Task: estimate the r²SCAN result for Sc14MgHf [P4/mmm].
Answer: ΔE_hull 82 meV atom⁻¹, cohesive energy per atom 3.95 eV atom⁻¹, DOS at the Fermi level 1.11 per eV per atom, unrenormalised electronic heat capacity coefficient 41.8 mJ/(mol K²), crystal density 3.47 g/cm^3 and ΔHf (incl. SOC) 0.075 eV atom⁻¹

Task: estimate the r²SCAN result for Zr3Co [Pnma].
Answer: ΔE_hull 41 meV atom⁻¹, cohesive energy per atom 5.57 eV atom⁻¹, DOS at the Fermi level 1.21 per eV per atom, unrenormalised electronic heat capacity coefficient 11.36 mJ/(mol K²) and crystal density 6.86 g/cm^3
Experiment gives Zr3Co (PuBr3 (BRe3) type, Cmcm) a density of 7.07 g/cm³.

Task: estimate the r²SCAN result for monoclinic Au1 Ba7 Pd4 [Cm].
Answer: ΔE_hull 40 meV atom⁻¹, cohesive energy per atom 3.36 eV atom⁻¹, DOS at the Fermi level 0.53 per eV per atom, unrenormalised electronic heat capacity coefficient 15.1 mJ/(mol K²), crystal density 5.83 g/cm^3 and ΔHf (incl. SOC) -0.510 eV atom⁻¹

Q: What does r²SCAN give for tetragonal Cu4 Ge1 Si3 Y2 [P-4m2]?
A: The ΔE_hull is 73 meV atom⁻¹, the cohesive energy per atom is 4.71 eV atom⁻¹, the DOS at the Fermi level is 0.33 per eV per atom, the unrenormalised electronic heat capacity coefficient is 7.8 mJ/(mol K²) and the crystal density is 6.14 g/cm^3.

Q: What does r²SCAN+rVV10 give for monoclinic As1 La6 P2 S3 [C2/m]?
A: The ΔE_hull is 2 meV atom⁻¹, the cohesive energy per atom is 5.92 eV atom⁻¹, the DOS at the Fermi level is 0.36 per eV per atom, the unrenormalised electronic heat capacity coefficient is 10.1 mJ/(mol K²) and the crystal density is 5.51 g/cm^3.

Q: What does r²SCAN+rVV10 give for monoclinic Bi5 In7 Sn1 [Cm]?
A: The ΔE_hull is 91 meV atom⁻¹, the cohesive energy per atom is 2.61 eV atom⁻¹, the DOS at the Fermi level is 0.44 per eV per atom, the unrenormalised electronic heat capacity coefficient is 13.5 mJ/(mol K²), the crystal density is 8.48 g/cm^3 and the ΔHf (incl. SOC) is 0.058 eV atom⁻¹.

Q: What does r²SCAN give for monoclinic Y4 Zn1 [C2/m]?
A: The ΔE_hull is 26 meV atom⁻¹, the cohesive energy per atom is 3.73 eV atom⁻¹, the DOS at the Fermi level is 0.82 per eV per atom, the unrenormalised electronic heat capacity coefficient is 9.70 mJ/(mol K²) and the crystal density is 4.78 g/cm^3.

Task: estimate the r²SCAN result for Mg2Cu4Au3 [C2/m].
Answer: ΔE_hull 78 meV atom⁻¹, cohesive energy per atom 3.47 eV atom⁻¹, DOS at the Fermi level 0.26 per eV per atom, unrenormalised electronic heat capacity coefficient 5.58 mJ/(mol K²), crystal density 11.18 g/cm^3 and ΔHf (incl. SOC) -0.230 eV atom⁻¹

Q: What does r²SCAN give for tetragonal Al3 Ni4 Si1 [P4/mmm]?
A: The ΔE_hull is 25 meV atom⁻¹, the cohesive energy per atom is 4.86 eV atom⁻¹, the DOS at the Fermi level is 0.33 per eV per atom, the unrenormalised electronic heat capacity coefficient is 6.24 mJ/(mol K²) and the crystal density is 6.21 g/cm^3.

Task: estimate the r²SCAN+rVV10 result for orthorhombic Ba1 Ir1 Sb2 [Cmcm].
Answer: ΔE_hull 0.0 meV atom⁻¹, cohesive energy per atom 4.64 eV atom⁻¹, DOS at the Fermi level 0.37 per eV per atom, unrenormalised electronic heat capacity coefficient 3.48 mJ/(mol K²), crystal density 8.80 g/cm^3 and ΔHf (incl. SOC) -0.778 eV atom⁻¹

Task: estimate the r²SCAN result for tetragonal Hf1 Ni1 Ti4 [P4/mmm].
Answer: ΔE_hull 83 meV atom⁻¹, cohesive energy per atom 5.04 eV atom⁻¹, DOS at the Fermi level 1.05 per eV per atom, unrenormalised electronic heat capacity coefficient 14.82 mJ/(mol K²), crystal density 7.10 g/cm^3 and ΔHf (incl. SOC) -0.086 eV atom⁻¹

Q: What does r²SCAN+rVV10 give for hexagonal Mo1 S2 Se2 Ta1 [P-6m2]?
A: The ΔE_hull is 0.0 meV atom⁻¹, the cohesive energy per atom is 5.30 eV atom⁻¹, the DOS at the Fermi level is 0.38 per eV per atom, the unrenormalised electronic heat capacity coefficient is 5.40 mJ/(mol K²), the crystal density is 6.87 g/cm^3 and the ΔHf (incl. SOC) is -0.980 eV atom⁻¹.

Q: What does r²SCAN give for LaEu3Si4 [Pmm2]?
A: The ΔE_hull is 0.0 meV atom⁻¹, the cohesive energy per atom is 4.36 eV atom⁻¹, the DOS at the Fermi level is 0.59 per eV per atom, the unrenormalised electronic heat capacity coefficient is 11.04 mJ/(mol K²) and the crystal density is 5.83 g/cm^3.

Task: estimate the r²SCAN result for rhombohedral Cr1 S2 Sb1 [R-3m].
Answer: ΔE_hull 45 meV atom⁻¹, cohesive energy per atom 3.66 eV atom⁻¹, DOS at the Fermi level 0.15 per eV per atom, unrenormalised electronic heat capacity coefficient 1.40 mJ/(mol K²), crystal density 4.70 g/cm^3 and ΔHf (incl. SOC) -0.677 eV atom⁻¹

Q: What does r²SCAN give for Pr5Si4 [P41212]?
A: The ΔE_hull is 0.0 meV atom⁻¹, the DOS at the Fermi level is 0.69 per eV per atom, the unrenormalised electronic heat capacity coefficient is 14.67 mJ/(mol K²), the crystal density is 5.56 g/cm^3 and the total moment (4f moments not included) is 1.96 μB per formula unit.
In the lab, it shows a density of 5.829 g/cm³ (X-ray).

Task: estimate the r²SCAN+rVV10 result for cubic Bi1 Pd1 Sb1 [F-43m].
Answer: ΔE_hull 57 meV atom⁻¹, cohesive energy per atom 3.50 eV atom⁻¹, DOS at the Fermi level 0.27 per eV per atom, unrenormalised electronic heat capacity coefficient 1.92 mJ/(mol K²), crystal density 9.79 g/cm^3 and ΔHf (incl. SOC) -0.189 eV atom⁻¹

Task: estimate the r²SCAN result for Rh2ZnSi [Fm-3m].
Answer: ΔE_hull 38 meV atom⁻¹, cohesive energy per atom 4.95 eV atom⁻¹, DOS at the Fermi level 0.32 per eV per atom, unrenormalised electronic heat capacity coefficient 3.08 mJ/(mol K²) and crystal density 9.71 g/cm^3

Task: estimate the r²SCAN result for tetragonal In1 Mg2 Zn2 [P4/mbm].
Answer: ΔE_hull 78 meV atom⁻¹, cohesive energy per atom 1.83 eV atom⁻¹, DOS at the Fermi level 0.32 per eV per atom, unrenormalised electronic heat capacity coefficient 3.80 mJ/(mol K²) and crystal density 5.01 g/cm^3

Task: estimate the r²SCAN result for K2EuNb2O7 [I4/mmm].
Answer: ΔE_hull 0.0 meV atom⁻¹, cohesive energy per atom 5.94 eV atom⁻¹, DOS at the Fermi level 0.31 per eV per atom, unrenormalised electronic heat capacity coefficient 8.9 mJ/(mol K²) and crystal density 5.10 g/cm^3

Q: What does r²SCAN give for tetragonal Al9 Ni2 Sr1 [I41/amd]?
A: The ΔE_hull is 44 meV atom⁻¹, the cohesive energy per atom is 3.96 eV atom⁻¹, the DOS at the Fermi level is 0.35 per eV per atom, the unrenormalised electronic heat capacity coefficient is 10.0 mJ/(mol K²) and the crystal density is 3.79 g/cm^3.

Q: What does r²SCAN give for monoclinic Ir1 O6 Rh1 Sr2 [C2/m]?
A: The ΔE_hull is 26 meV atom⁻¹, the cohesive energy per atom is 5.15 eV atom⁻¹, the DOS at the Fermi level is 0.09 per eV per atom, the unrenormalised electronic heat capacity coefficient is 2.2 mJ/(mol K²) and the crystal density is 7.67 g/cm^3.

Q: What does r²SCAN give for BaHg [Pm-3m]?
A: The ΔE_hull is 0.0 meV atom⁻¹, the cohesive energy per atom is 1.84 eV atom⁻¹, the DOS at the Fermi level is 0.69 per eV per atom, the unrenormalised electronic heat capacity coefficient is 3.26 mJ/(mol K²), the crystal density is 7.77 g/cm^3 and the ΔHf (incl. SOC) is -0.645 eV atom⁻¹.

Task: estimate the r²SCAN result for orthorhombic Ba1 S6 Y4 [Cmcm].
Answer: ΔE_hull 25 meV atom⁻¹, cohesive energy per atom 5.68 eV atom⁻¹, DOS at the Fermi level 0.31 per eV per atom, unrenormalised electronic heat capacity coefficient 8.0 mJ/(mol K²) and crystal density 4.30 g/cm^3

Q: What does r²SCAN give for tetragonal Ag2 Au2 Sb1 [P4/mbm]?
A: The ΔE_hull is 98 meV atom⁻¹, the cohesive energy per atom is 3.00 eV atom⁻¹, the DOS at the Fermi level is 0.33 per eV per atom, the unrenormalised electronic heat capacity coefficient is 3.85 mJ/(mol K²), the crystal density is 12.28 g/cm^3 and the ΔHf (incl. SOC) is 0.034 eV atom⁻¹.